{"formula": "6H-ZnS", "case": "In substituting for Zn (In_{Zn}), 2b site at fractional coordinates 1/3, 2/3, 0.17, optimal growth conditions for forming this defect", "xc": "r2SCAN with HSE06 band edges", "remark": "further charges may be stable", "defect formation energy ΔHD,q (q = +1, EF = EV) [eV]": -1.54, "defect formation energy ΔHD,q (q = -1, EF = EV) [eV]": 4.64}
{"formula": "ullmannite-type BiIrS", "xc": "r²SCAN", "E(VB) − E(VB−1) [eV]": 0.23}
{"formula": "triclinic C₁₂H₁₂Cl₂CuN₂O₁₀", "sg": "P1̄", "xc": "r2SCAN+rVV10", "magnetic polarization J [T]": 0.030}
{"formula": "tetragonal scandium bismuth vanadium oxide (ScBiV₂O₈)", "sg": "I4̄m2", "xc": "r²SCAN", "bulk modulus [GPa]": 140}
{"formula": "tetragonal Ta-Co compound Ta₂Co", "sg": "I4/mcm", "case": "biaxial ε∥ = -2%, (001) plane", "xc": "HSE", "softest optical mode frequency at q = 0 (negative if unstable) [cm⁻¹]": 105.7}
{"formula": "triclinic C₁₆H₂₀Cl₂NiO₁₀", "sg": "P1̄", "xc": "r2SCAN+rVV10", "magnetic moment at the Ni site [μB]": 1.69}
{"formula": "monoclinic CrSb(PO₄)₂ (010) surface", "sg": "P2₁/m", "case": "outermost layer 2 O, subsurface CrSbP₂O₄, from the bulk band edges", "xc": "r2SCAN+U", "surface electron affinity χ [eV]": 4.71}
{"formula": "rhombohedral BiGa₃(BO₃)₄", "sg": "R32", "case": "temperature: 300 K", "xc": "r²SCAN", "a-axis lattice thermal conductivity [W m-1 K-1]": 5.7, "b-direction phonon thermal conductivity kph [W m-1 K-1]": 5.7, "κL along c [W m-1 K-1]": 6.5}